Calculated properties

orthorhombic perovskite LaO<sub>3</sub>Y, Ta<sub>Y</sub>, on 1 of 8 sublattice sites; DFT-r2SCAN (remark: doubtful); maximum local spin moment: 0.781 μ_B
BaCuIO<sub>6</sub> (space group P312); mBJ; maximum local spin moment: 1.104 μ_B
C<sub>4</sub>HgN<sub>4</sub>S<sub>4</sub>V (space group I-4); DFT-r2SCAN; maximum local spin moment: 1.508 μ_B
C<sub>6</sub>H<sub>18</sub>Cr<sub>2</sub>N<sub>12</sub> (space group R-3), uniaxial [1-100] strain of +0.8%; DFT-HSE06; maximum local spin moment: 2.732 μ_B
cadmium molybdenum fluoride (CdMoF<sub>6</sub>) (space group R-3); AM05; maximum local spin moment: 1.678 μ_B
Ag2AlFeCl6I2 (space group #1), 1/1 superlattice; LDA+U; maximum local spin moment: 3.939 μ_B
rubidium copper gallium fluoride (RbCuGaF<sub>6</sub>) (space group P312); DFT-HSE06; maximum local spin moment: 0.786 μ_B
lithium lanthanum iron oxide (LiLa<sub>2</sub>FeO<sub>6</sub>) (space group R-3); LMBJ (remark: not the ground state); maximum local spin moment: 2.416 μ_B
manganese sulfide (MnS<sub>2</sub>) (space group R-3m); TM; maximum local spin moment: 2.925 μ_B; vs measured: MnS2 (pyrite, Pa-3): ordered moment 5 μB (for Mn)
Ru<sub>5</sub>NiCu<sub>4</sub> intermetallic (space group P3m1); v2-sregTM (remark: doubtful); maximum local spin moment: 0.560 μ_B
Mn2Mo3Pt2Ni3 (space group P4/mmm), +2% biaxial strain in the (110) plane; DFT-PBEsol (remark: doubtful: a reported test of magnetic order or of stability may not show what is said of it); maximum local spin moment: 3.377 μ_B
nickel platinum oxide (NiPtO<sub>3</sub>) (space group R-3), F<sub>O</sub>, on 1 of 24 sublattice sites; DFT-PBEsol (remark: not the ground state); maximum local spin moment: 1.466 μ_B